Calculations on RhAuAl2 (space group P4/mmm, tetragonal) with r2SCAN yield an E above hull of 76 meV/atom, a cohesive energy of 4.72 eV per atom, a D(E_F) of 0.35 per eV per atom, a band value of the electronic specific heat coefficient of 3.28 mJ/(mol K²), a density of 10.05 g/cm^3 and a ΔH_f (incl. SOC) of -0.721 eV per atom. With r2SCAN, we obtain for ScHf2Co3 (space group P4/mmm, tetragonal) an E above hull of 0.0 meV/atom, a cohesive energy of 5.55 eV per atom, a D(E_F) of 0.36 per eV per atom, a band value of the electronic specific heat coefficient of 5.04 mJ/(mol K²), a density of 10.13 g/cm^3 and a ΔH_f (incl. SOC) of -0.407 eV per atom. With r2SCAN, we obtain for Y5Fe2Ag (space group I4/mcm, tetragonal) an E above hull of 77 meV/atom, a cohesive energy of 4.11 eV per atom, a D(E_F) of 0.73 per eV per atom, a band value of the electronic specific heat coefficient of 13.84 mJ/(mol K²) and a density of 5.45 g/cm^3. Calculations on L12 Fe3Ge (-2% strain applied along the [111] axis) with PBEsol+DMFT yield an electronic specific heat coefficient of 130.84 mJ/(mol K²). Calculations on BaCo2Si (space group P63/mmc) with PBEsol+DMFT yield an electronic specific heat coefficient of 19.152 mJ/(mol K²). With r2SCAN, we obtain for Cs2In3 (space group I4/mmm, tetragonal) an E above hull of 0.0 meV/atom, a cohesive energy of 2.02 eV per atom, a D(E_F) of 0.03 per eV per atom, a band value of the electronic specific heat coefficient of 0.35 mJ/(mol K²) and a density of 4.97 g/cm^3. Calculations on Y2AgAl3 (space group Fmmm) with r2SCAN yield an E above hull of 30 meV/atom, a cohesive energy of 4.14 eV per atom, a D(E_F) of 0.57 per eV per atom, a band value of the electronic specific heat coefficient of 8.04 mJ/(mol K²) and a density of 4.71 g/cm^3. With PBEsol+DMFT, we obtain for AgNbSe3(100) surface (space group Cmcm, orthorhombic) (5.2 Å thick) an electronic specific heat coefficient of 6.230 mJ/(mol K²). With r2SCAN+rVV10, we obtain for Ba2AuAl (space group R3m, rhombohedral) an E above hull of 53 meV/atom, a cohesive energy of 3.47 eV per atom, a D(E_F) of 0.68 per eV per atom, a band value of the electronic specific heat coefficient of 6.40 mJ/(mol K²), a density of 5.17 g/cm^3 and a ΔH_f (incl. SOC) of -0.488 eV per atom. With r2SCAN, we obtain for Ba3V4O13 (space group C2/c, monoclinic) a vibrational contribution to the entropy at 50 K of 64 J/(mol K), a vibrational contribution to the entropy at 100 K of 172 J/(mol K), a vibrational contribution to the entropy at 200 K of 354 J/(mol K), a vibrational contribution to the entropy at 298 K of 492 J/(mol K), a vibrational contribution to the entropy at 600 K of 784 J/(mol K) and a vibrational contribution to the entropy at 1000 K of 1024 J/(mol K). With r2SCAN, we obtain for Y4CS (space group P2/m) an E above hull of 58 meV/atom, a cohesive energy of 5.48 eV per atom, a D(E_F) of 0.40 per eV per atom, a band value of the electronic specific heat coefficient of 5.58 mJ/(mol K²) and a density of 4.46 g/cm^3. Calculations on CrGe (space group Amm2) with r2SCAN yield an E above hull of 57 meV/atom, a cohesive energy of 3.64 eV per atom, a D(E_F) of 0.55 per eV per atom, a band value of the electronic specific heat coefficient of 2.60 mJ/(mol K²) and a density of 6.39 g/cm^3. With r2SCAN, we obtain for Y3Pd2Zn9 (space group Immm, orthorhombic) an E above hull of 12 meV/atom, a cohesive energy of 2.92 eV per atom, a D(E_F) of 0.49 per eV per atom, a band value of the electronic specific heat coefficient of 16.2 mJ/(mol K²) and a density of 7.27 g/cm^3. Calculations on AgAlSiTe4 (space group I-4, tetragonal) with r2SCAN+rVV10 yield a vibrational contribution to the entropy at 50 K of 52.5 J/(mol K), a vibrational contribution to the entropy at 100 K of 119.7 J/(mol K), a vibrational contribution to the entropy at 200 K of 214.2 J/(mol K), a vibrational contribution to the entropy at 298 K of 277.9 J/(mol K), a vibrational contribution to the entropy at 600 K of 395.5 J/(mol K) and a vibrational contribution to the entropy at 1000 K of 483.7 J/(mol K). Calculations on Y3Pd12Ag (space group P4/mmm, tetragonal) with r2SCAN yield an E above hull of 14 meV/atom, a cohesive energy of 4.69 eV per atom, a D(E_F) of 0.66 per eV per atom, a band value of the electronic specific heat coefficient of 25.0 mJ/(mol K²) and a density of 10.22 g/cm^3. With r2SCAN+rVV10, we obtain for a-Sn23.7Zr9.7O66.7 (remark: a learned potential made the glass) a vibrational entropy at 300 K of 2.31 k_B per atom and a zero-point energy (ZPE) of 68.9 meV/atom. Calculations on Nb2IrS6 (space group C2/m, monoclinic) with r2SCAN+rVV10 yield an E above hull of 90 meV/atom, a cohesive energy of 5.32 eV per atom, a D(E_F) of 0.25 per eV per atom, a band value of the electronic specific heat coefficient of 5.22 mJ/(mol K²), a density of 5.49 g/cm^3 and a ΔH_f (incl. SOC) of -0.922 eV per atom. With r2SCAN, we obtain for ZnPtIrO6 (space group P-31c, trigonal) a molar heat capacity at constant volume at 50 K of 27.9 J/(mol K), a molar heat capacity at constant volume at 100 K of 67.5 J/(mol K), a molar heat capacity at constant volume at 200 K of 128.7 J/(mol K), a molar heat capacity at constant volume at 298 K of 166.5 J/(mol K), a molar heat capacity at constant volume at 600 K of 206.1 J/(mol K) and a molar heat capacity at constant volume at 1000 K of 217.8 J/(mol K). Calculations on Ta3NbO5 (space group Cm, monoclinic) (in the unit cell of Ta3NbN5) with PBEsol+DMFT yield an electronic specific heat coefficient of 7.695 mJ/(mol K²). With r2SCAN, we obtain for V2MoRu5 (space group Fmm2, orthorhombic) an E above hull of 95 meV/atom, a cohesive energy of 5.92 eV per atom, a D(E_F) of 0.89 per eV per atom, a band value of the electronic specific heat coefficient of 16.88 mJ/(mol K²) and a density of 10.57 g/cm^3. With PBEsol+DMFT, we obtain for Ni2AgSb (space group Fm-3m, cubic) (in the unit cell of Ni2CuSb) an electronic specific heat coefficient of 4.776 mJ/(mol K²). With r2SCAN, we obtain for Zr2PdZn2 (space group P4/mbm) an E above hull of 66 meV/atom, a cohesive energy of 4.12 eV per atom, a D(E_F) of 0.70 per eV per atom, a band value of the electronic specific heat coefficient of 8.25 mJ/(mol K²) and a density of 7.88 g/cm^3. With r2SCAN, we obtain for Y4GeS3 (space group R-3m, rhombohedral) an E above hull of 61 meV/atom, a cohesive energy of 5.63 eV per atom, a D(E_F) of 0.26 per eV per atom, a band value of the electronic specific heat coefficient of 4.96 mJ/(mol K²) and a density of 4.86 g/cm^3. Calculations on FeRh2Al3 (space group P4/mmm, tetragonal) with r2SCAN yield an E above hull of 22 meV/atom, a cohesive energy of 5.22 eV per atom, a D(E_F) of 0.33 per eV per atom, a band value of the electronic specific heat coefficient of 4.62 mJ/(mol K²) and a density of 7.31 g/cm^3.